{"compound": "Zn5S2Te3", "space_group": "R3m", "method": "PET-OMat-S+D3(BJ) (machine-learned potential)", "cell volume (hexagonal axes) [Å³]": 738.4, "number of formula units Z": 3}
{"compound": "cubic BaPbO3", "space_group": "Pm-3m", "method": "DFT (r2SCAN)", "cell volume (Z = 1) [Å³]": 79.40}
{"compound": "Ca2RhPdH6", "space_group": "Fm-3m", "method": "DFT (r2SCAN)", "cell volume (Z = 4) [Å³]": 397.6, "volume per atom [Å³]": 9.940}
{"compound": "SnP3", "space_group": "R-3m", "method": "DFT (PBEsol)", "cell volume (hexagonal axes) [Å³]": 485.0, "number of atoms in the cell": 24}
{"compound": "3R-CuScO2", "method": "DFT (PBEsol)", "cell volume (hexagonal axes) [Å³]": 150.4, "number of formula units Z": 3}
{"compound": "RbNaGeF6", "space_group": "P312", "method": "DFT (PBEsol)", "cell volume (Z = 1) [Å³]": 156.0}
{"compound": "Mg3Al", "space_group": "Pm-3m", "method": "hybrid DFT (HSE06)", "cell volume [Å³]": 84.10, "number of formula units Z": 1}
{"compound": "Co3Pd2Cu4H5", "space_group": "I4/mmm", "method": "DFT (r2SCAN)", "cell volume [Å³]": 245.8, "number of atoms in the cell": 28}